| compound | symmetry | theory | result |
|---|---|---|---|
| Al5InSb6 | P31m | MACE-MPA-0 (machine-learned potential) | conventional cell volume (Z = 1) 370.2 Å³; volume per atom 30.85 Å³ |
| W3V5CrBi4LaO32 | P1 | r2SCAN+rVV10 | unit cell volume 586.5 Å³; number of formula units Z 1; volume per atom 12.75 Å³ |